First-principles data

- orthorhombic Al1 Ca1 Ir1 Zn1 (Amm2): r2SCAN formation energy -0.57 eV/atom
- orthorhombic Sc5 Te2 (Cmcm), (001) surface plane, top layer Sc5 Te2, then Sc5 Te2: r2SCAN workfunction 3.26 eV
- hexagonal ordered ZnW0.5Mo0.5N2 (P-6m2): r2SCAN k²_max (thickness-shear mode) 0.2 %, largest thin-film piezoelectric coefficient e_31,f 0.45 C/m², highest piezoelectric harvester figure of merit 0.62 GPa
- melt-quenched amorphous Zr18.18Al18.18O63.64, Zr-site Mn (MnZr), site-averaged: r2SCAN (remark: the same calculation in HSE06 failed its lab check; a learned potential made the glass) (+/0) donor level above the valence band 0.15 eV, (0/−) acceptor level above the valence band 1.27 eV, (−/2−) double acceptor level above the valence band 2.51 eV, (+/−) transition level above the valence band 0.71 eV
- orthorhombic Mg3 P2 Rh2 (Pbcm): r2SCAN intraband plasma frequency 2.65 eV, square root of the mean-square Fermi velocity 3.94 ×10⁵ m/s, ρ_0λ product 30.0 ×10⁻¹⁶ Ω m², ħω_p,min 2.10 eV, ħω_p (max) 3.23 eV, ρ_0λ along the best axis 21.8 ×10⁻¹⁶ Ω m²
- orthorhombic La2 O4 Pt1 (Cmce): r2SCAN vibrational Helmholtz energy A_vib at 50 K 51 meV per atom, vibrational Helmholtz energy A_vib at 100 K 49 meV per atom, vibrational Helmholtz energy A_vib at 200 K 35 meV per atom, vibrational Helmholtz energy A_vib at 298 K 14 meV per atom, vibrational Helmholtz energy A_vib at 600 K -92 meV per atom, vibrational Helmholtz energy A_vib at 1000 K -290 meV per atom
- monoclinic Pd3 Pt2 Sn2 (C2/m): r2SCAN Pd 4d orbital occupancy per atom 9.4, Pd 4d-band center vs. E_F (occupied states) -2.88 eV, Pt 5d orbital occupancy per atom 9.1, Pt 5d-band center vs. E_F (occupied states) -3.27 eV, Sn 5s orbital occupancy per atom 1.3, Sn 5s-band center vs. E_F (occupied states) -8.45 eV
- hexagonal K1 Mo3 O8 Sc1 (P63mc), temperature: 300: r2SCAN+U maximum directional κ_L at 300 K from the r2SCAN+U phonon Boltzmann transport equation 4.57 W m⁻¹ K⁻¹, average lattice thermal conductivity of the isotopically pure crystal at 300 K (BTE, r2SCAN+U) 3.32 W m⁻¹ K⁻¹, four-phonon contribution to the total scattering rate of heat-carrying phonons at 300 K (BTE, r2SCAN+U) 11.0 %, Λ_50 (r2SCAN+U phonon BTE, 300 K) 11.5 nm, lattice thermal conductivity along the a axis at 300 K from the Boltzmann transport equation with r2SCAN+U 4.57 W m⁻¹ K⁻¹, lattice contribution to the thermal conductivity along b at 300 K (Peierls–Boltzmann equation, r2SCAN with a Hubbard U correction) 4.57 W m⁻¹ K⁻¹
- tetragonal Ga2 Mg1 Sr3 (P4/mmm): r2SCAN unscreened Drude plasma energy 4.37 eV, lowest of the three principal unscreened plasma energies 3.80 eV, lowest plasmon excitation energy 10.27 eV, plasmonic quality factor −ε_1/ε_2 at 633 nm 0.82, solar absorptance of an opaque sample 32 %, visible light transmittance of a 10 nm film 40 %
- rhombohedral Ce3 Rb4 S8 Sc1 (R-3m): HSE06 calculated energy gap 2.76 eV
- orthorhombic Bi2 Ga1 Rb3 (Ibam): r2SCAN+rVV10 effective mass of holes in the b direction 1.2 m₀, hole effective mass along the c axis 1.2 m₀, hole effective mass along a 1.8 m₀
- tetragonal Ba1 La2 O2 (I4/mmm): HSE06 calculated energy gap 0.00 eV
- triclinic Li3 Mn2 O5 (P-1): r2SCAN+U magnetization M 0.00 Bohr magnetons per atom
- orthorhombic Cs1 S4 Si1 Tm1 (P212121): r2SCAN and r2SCAN+rVV10 largest component of the Pockels tensor 0.70 pm/V, largest product of the cubed refractive index and the Pockels coefficient 6.12 pm/V, max. EO figure of merit n³r/ε_r (ε_r parallel to the field) 0.64 pm/V
- orthorhombic ordered Mg0.75Zn0.25S0.75Te0.25 (Pmm2): B1WC calculated energy gap 2.24 eV
- orthorhombic ordered In0.5Al0.5P0.25Sb0.75 (Cmm2): PBEsol (remark: doubtful: the gap is so narrow that the bands may be inverted) hole effective mass (harmonic mean over directions) 0.093 m₀
- monoclinic Ga2 Mn1 Na2 O6 (C2/m): r2SCAN+U magnetization M 0.00 Bohr magnetons per atom
- Ga_Si at the rough SiO2/Si(001) interface, 1.69×10¹⁴ atoms/cm²: HSE06 (remark: includes band bending; an idealized interface; this method failed its lab check) electron potential energy step due to the dopant, SiO2 side minus Si side 0.18 eV
- TiS2 (P-3m1), temperature: 300: Boltzmann equation in PET-MAD, on a structure that the potential relaxed and DFT didn't mean LTC at 300 K (phonon Boltzmann equation, machine-learned force field) 7.57 W m⁻¹ K⁻¹, κ_L,avg (300 K, isotopically pure, BTE, MLIP) 7.60 W m⁻¹ K⁻¹, mean relative phonon linewidth at 300 K (BTE, machine-learning potential) 6.43 %, relative weight of the Wigner coherence term in κ_lat at 300 K (BTE with an ML interatomic potential) 2.28 %, 4ph share of the total scattering rate of heat-carrying phonons at 300 K (phonon BTE with an ML potential) 12.2 %, phonon mean free path at which the normalized cumulative κ_L reaches 0.5 (BTE with an MLFF, T = 300 K) 37.6 nm [lab value: TiS2 (CdI2 type, P-3m1): thermal conductivity = 4 W/(m K) (polycrystal, 298 K, approximate value)]
- trigonal H2 I1 La2 P1 (P-3m1): r2SCAN calculated energy gap 1.60 eV
- Co2Ga2Sn (P-3m1): r2SCAN main component V_zz of the EFG tensor at Co -1.47 ×10²¹ V/m², EFG asymmetry (Co) 0.52, unsigned quadrupole coupling constant (QCC) of Co 15.0 MHz, maximum cobalt nuclear quadrupole resonance (NQR) frequency 3.12 MHz, main component V_zz of the EFG tensor at Ga -9.26 ×10²¹ V/m², EFG asymmetry (Ga) 0.02
- hexagonal As1 Te3 V3 (P63/m), T = 300 K: r2SCAN frequency below which phonons contribute 50% of κ_L 36 cm-1, frequency below which phonons contribute 90% of κ_L 100 cm-1
- LaPd3(100)/PbZrO3(001) stack: r2SCAN+rVV10 minimum atom–atom distance between film and substrate 2.53 angstrom, interfacial dipole energy 0.69 eV
- orthorhombic La1 O8 Ru1 Sr3 Zn1 (Amm2): HSE06 calculated energy gap 2.59 eV